{"compound": "FeH3", "space_group": "Pm-3m", "method": "PBEsol+DMFT at 600 K with a fixed double counting, paramagnetic", "E_g (DMFT, paramagnetic) [eV]": 0.0, "mass renormalisation factor within DMFT": 1.8, "DMFT Sommerfeld coefficient C_el/T per formula unit [mJ/(mol K²)]": 10.9, "largest DMFT instantaneous local moment m_inst along the spin quantisation axis [μB]": 1.80, "largest screened local moment along one axis from paramagnetic DMFT [μB]": 0.6}
{"compound": "PbSnS2", "space_group": "P21/m", "method": "r2SCAN+rVV10", "mass fraction released as S in the first step [%]": 8.2}